When BiScSe2 (space group R-3m, no. 166) is calculated with r²SCAN+rVV10, the difference in %R between polarizations (λ = 633 nm) is 12 points, the ⟨ε_2^inter⟩ (λ = 800–2500 nm) is 1.5, the average 700–1350 nm optical absorption per particle volume for a small spherical nanoparticle in water is 11.6 μm² per μm³ and the average 400–700 nm optical absorption per particle volume for a small spherical nanoparticle in water is 14.2 μm² per μm³.
When Li3H2 (space group R-3m, no. 166) is calculated with r²SCAN+rVV10, the difference in %R between polarizations (λ = 633 nm) is 49 points.